Calculated properties

1. coronene (C₂₄H₁₂): r2SCAN+D3(BJ) longest distance from C to its first shell of neighbours 1.419 Å